Q: What does r2SCAN give for LaB6 (Pm-3m)?
A: The phonon-limited resistivity at 300 K along the most conductive direction (r2SCAN) is 7.10 μΩ cm.